Calculated properties

1. Ba3MnSn2O9 (space group P-3m1): r2SCAN+U vibrational free energy (50 K) 55 meV/atom, vibrational free energy (100 K) 53 meV/atom, vibrational free energy (200 K) 43 meV/atom, vibrational free energy (298 K) 24 meV/atom, vibrational free energy (600 K) -74 meV/atom, vibrational free energy (1000 K) -259 meV/atom
2. Zn2Sn3O8 (space group P63mc): r2SCAN meta-GGA vibrational free energy (50 K) 66 meV/atom, vibrational free energy (100 K) 64 meV/atom, vibrational free energy (200 K) 55 meV/atom, vibrational free energy (298 K) 39 meV/atom, vibrational free energy (600 K) -47 meV/atom, vibrational free energy (1000 K) -217 meV/atom
3. ordered Cd0.5Zn0.5S (space group Pmc21): r2SCAN meta-GGA vibrational free energy (50 K) 35 meV/atom, vibrational free energy (100 K) 31 meV/atom, vibrational free energy (200 K) 12 meV/atom, vibrational free energy (298 K) -18 meV/atom, vibrational free energy (600 K) -149 meV/atom, vibrational free energy (1000 K) -382 meV/atom
4. ZrSe (space group Pnma): r2SCAN meta-GGA vibrational free energy (50 K) 31 meV/atom, vibrational free energy (100 K) 28 meV/atom, vibrational free energy (200 K) 10 meV/atom, vibrational free energy (298 K) -18 meV/atom, vibrational free energy (600 K) -148 meV/atom, vibrational free energy (1000 K) -380 meV/atom
5. lead dioxide (space group I41/amd): r2SCAN meta-GGA vibrational free energy (50 K) 54 meV/atom, vibrational free energy (100 K) 51 meV/atom, vibrational free energy (200 K) 37 meV/atom, vibrational free energy (298 K) 14 meV/atom, vibrational free energy (600 K) -93 meV/atom, vibrational free energy (1000 K) -292 meV/atom
6. C2H13B11KNO (space group C2/m): r2SCAN+rVV10 vibrational free energy (50 K) 190 meV/atom, vibrational free energy (100 K) 189 meV/atom, vibrational free energy (200 K) 185 meV/atom, vibrational free energy (298 K) 178 meV/atom, vibrational free energy (600 K) 137 meV/atom, vibrational free energy (1000 K) 45 meV/atom
7. Mo6Co7 mu phase: r2SCAN meta-GGA vibrational free energy (50 K) 34 meV/atom, vibrational free energy (100 K) 32 meV/atom, vibrational free energy (200 K) 16 meV/atom, vibrational free energy (298 K) -11 meV/atom, vibrational free energy (600 K) -134 meV/atom, vibrational free energy (1000 K) -357 meV/atom
8. holmium arsenate (space group I41/amd): r2SCAN meta-GGA vibrational free energy (50 K) 73 meV/atom, vibrational free energy (100 K) 71 meV/atom, vibrational free energy (200 K) 62 meV/atom, vibrational free energy (298 K) 45 meV/atom, vibrational free energy (600 K) -41 meV/atom, vibrational free energy (1000 K) -209 meV/atom
9. sibirskite (CaBO2(OH)): r2SCAN meta-GGA vibrational free energy (50 K) 132 meV/atom, vibrational free energy (100 K) 131 meV/atom, vibrational free energy (200 K) 124 meV/atom, vibrational free energy (298 K) 112 meV/atom, vibrational free energy (600 K) 49 meV/atom, vibrational free energy (1000 K) -82 meV/atom
10. Rb2(N3)I (space group P4/mbm): r2SCAN+rVV10 vibrational free energy (50 K) 62 meV/atom, vibrational free energy (100 K) 56 meV/atom, vibrational free energy (200 K) 32 meV/atom, vibrational free energy (298 K) -2 meV/atom, vibrational free energy (600 K) -144 meV/atom, vibrational free energy (1000 K) -386 meV/atom
11. NbNiIn (space group F-43m): r2SCAN meta-GGA vibrational free energy (50 K) 34 meV/atom, vibrational free energy (100 K) 31 meV/atom, vibrational free energy (200 K) 14 meV/atom, vibrational free energy (298 K) -13 meV/atom, vibrational free energy (600 K) -138 meV/atom, vibrational free energy (1000 K) -363 meV/atom
12. orthorhombic ZnGeN2 (space group Pna21): r2SCAN meta-GGA vibrational free energy (50 K) 77 meV/atom, vibrational free energy (100 K) 76 meV/atom, vibrational free energy (200 K) 69 meV/atom, vibrational free energy (298 K) 54 meV/atom, vibrational free energy (600 K) -22 meV/atom, vibrational free energy (1000 K) -178 meV/atom
13. La2TeS2 (space group Immm): r2SCAN+rVV10 vibrational free energy (50 K) 26 meV/atom, vibrational free energy (100 K) 20 meV/atom, vibrational free energy (200 K) -5 meV/atom, vibrational free energy (298 K) -40 meV/atom, vibrational free energy (600 K) -193 meV/atom, vibrational free energy (1000 K) -454 meV/atom
14. Cs2Pd3Se4 (space group Fmmm): r2SCAN+rVV10 vibrational free energy (50 K) 22 meV/atom, vibrational free energy (100 K) 16 meV/atom, vibrational free energy (200 K) -11 meV/atom, vibrational free energy (298 K) -50 meV/atom, vibrational free energy (600 K) -211 meV/atom, vibrational free energy (1000 K) -484 meV/atom
15. NaTlF4 (space group P3121): r2SCAN meta-GGA vibrational free energy (50 K) 42 meV/atom, vibrational free energy (100 K) 39 meV/atom, vibrational free energy (200 K) 24 meV/atom, vibrational free energy (298 K) -1 meV/atom, vibrational free energy (600 K) -117 meV/atom, vibrational free energy (1000 K) -330 meV/atom
16. copper(I) tetrabromoaluminate (space group P-42c): r2SCAN+rVV10 vibrational free energy (50 K) 26 meV/atom, vibrational free energy (100 K) 19 meV/atom, vibrational free energy (200 K) -9 meV/atom, vibrational free energy (298 K) -47 meV/atom, vibrational free energy (600 K) -207 meV/atom, vibrational free energy (1000 K) -479 meV/atom
17. Li2C2N8·2H2O (space group P-1): r2SCAN+rVV10 vibrational free energy (50 K) 166 meV/atom, vibrational free energy (100 K) 165 meV/atom, vibrational free energy (200 K) 160 meV/atom, vibrational free energy (298 K) 150 meV/atom, vibrational free energy (600 K) 98 meV/atom, vibrational free energy (1000 K) -13 meV/atom
18. Zr2Ni2AlSb (space group I-42d): r2SCAN meta-GGA vibrational free energy (50 K) 37 meV/atom, vibrational free energy (100 K) 34 meV/atom, vibrational free energy (200 K) 20 meV/atom, vibrational free energy (298 K) -5 meV/atom, vibrational free energy (600 K) -123 meV/atom, vibrational free energy (1000 K) -340 meV/atom
19. NbO2I (space group Pnma): r2SCAN+rVV10 vibrational free energy (50 K) 56 meV/atom, vibrational free energy (100 K) 53 meV/atom, vibrational free energy (200 K) 39 meV/atom, vibrational free energy (298 K) 16 meV/atom, vibrational free energy (600 K) -91 meV/atom, vibrational free energy (1000 K) -289 meV/atom
20. orthorhombic indium vanadate: r2SCAN meta-GGA vibrational free energy (50 K) 73 meV/atom, vibrational free energy (100 K) 72 meV/atom, vibrational free energy (200 K) 63 meV/atom, vibrational free energy (298 K) 46 meV/atom, vibrational free energy (600 K) -38 meV/atom, vibrational free energy (1000 K) -205 meV/atom
21. NaGaCr2O8 (space group C2/m): r2SCAN meta-GGA vibrational free energy (50 K) 76 meV/atom, vibrational free energy (100 K) 74 meV/atom, vibrational free energy (200 K) 65 meV/atom, vibrational free energy (298 K) 48 meV/atom, vibrational free energy (600 K) -38 meV/atom, vibrational free energy (1000 K) -206 meV/atom
22. Ba3OTe2 (space group Pnma): r2SCAN+rVV10 vibrational free energy (50 K) 20 meV/atom, vibrational free energy (100 K) 13 meV/atom, vibrational free energy (200 K) -17 meV/atom, vibrational free energy (298 K) -57 meV/atom, vibrational free energy (600 K) -226 meV/atom, vibrational free energy (1000 K) -510 meV/atom
23. LaScSi (space group I4/mmm): r2SCAN meta-GGA vibrational free energy (50 K) 29 meV/atom, vibrational free energy (100 K) 26 meV/atom, vibrational free energy (200 K) 6 meV/atom, vibrational free energy (298 K) -25 meV/atom, vibrational free energy (600 K) -161 meV/atom, vibrational free energy (1000 K) -402 meV/atom
24. ZnAlBS4 (space group I-4): r2SCAN meta-GGA vibrational free energy (50 K) 59 meV/atom, vibrational free energy (100 K) 57 meV/atom, vibrational free energy (200 K) 46 meV/atom, vibrational free energy (298 K) 28 meV/atom, vibrational free energy (600 K) -67 meV/atom, vibrational free energy (1000 K) -248 meV/atom
25. TiMnPtAl (space group F-43m): r2SCAN meta-GGA vibrational free energy (50 K) 44 meV/atom, vibrational free energy (100 K) 42 meV/atom, vibrational free energy (200 K) 31 meV/atom, vibrational free energy (298 K) 9 meV/atom, vibrational free energy (600 K) -97 meV/atom, vibrational free energy (1000 K) -296 meV/atom
26. DyVO3 (space group Pnma): r2SCAN+U vibrational free energy (50 K) 65 meV/atom, vibrational free energy (100 K) 64 meV/atom, vibrational free energy (200 K) 56 meV/atom, vibrational free energy (298 K) 40 meV/atom, vibrational free energy (600 K) -45 meV/atom, vibrational free energy (1000 K) -213 meV/atom
27. KNaTeO3·3H2O (space group P31c): r2SCAN meta-GGA vibrational free energy (50 K) 159 meV/atom, vibrational free energy (100 K) 157 meV/atom, vibrational free energy (200 K) 148 meV/atom, vibrational free energy (298 K) 132 meV/atom, vibrational free energy (600 K) 55 meV/atom, vibrational free energy (1000 K) -91 meV/atom
28. ordered BaTe0.25Se0.75 (space group Pmmm): r2SCAN+rVV10 vibrational free energy (50 K) 16 meV/atom, vibrational free energy (100 K) 8 meV/atom, vibrational free energy (200 K) -23 meV/atom, vibrational free energy (298 K) -66 meV/atom, vibrational free energy (600 K) -242 meV/atom, vibrational free energy (1000 K) -535 meV/atom
29. Ag2SiS3 (space group P21/c): r2SCAN meta-GGA vibrational free energy (50 K) 38 meV/atom, vibrational free energy (100 K) 32 meV/atom, vibrational free energy (200 K) 9 meV/atom, vibrational free energy (298 K) -23 meV/atom, vibrational free energy (600 K) -162 meV/atom, vibrational free energy (1000 K) -405 meV/atom
30. Ba3SbBO3 (space group P63/mmc): r2SCAN+rVV10 vibrational free energy (50 K) 57 meV/atom, vibrational free energy (100 K) 53 meV/atom, vibrational free energy (200 K) 34 meV/atom, vibrational free energy (298 K) 6 meV/atom, vibrational free energy (600 K) -118 meV/atom, vibrational free energy (1000 K) -336 meV/atom
31. barium oxide (space group P63/mmc): r2SCAN+rVV10 vibrational free energy (50 K) 32 meV/atom, vibrational free energy (100 K) 28 meV/atom, vibrational free energy (200 K) 7 meV/atom, vibrational free energy (298 K) -23 meV/atom, vibrational free energy (600 K) -160 meV/atom, vibrational free energy (1000 K) -401 meV/atom
32. Nb10Ga6C (space group P-31m): r2SCAN meta-GGA vibrational free energy (50 K) 38 meV/atom, vibrational free energy (100 K) 35 meV/atom, vibrational free energy (200 K) 20 meV/atom, vibrational free energy (298 K) -5 meV/atom, vibrational free energy (600 K) -125 meV/atom, vibrational free energy (1000 K) -343 meV/atom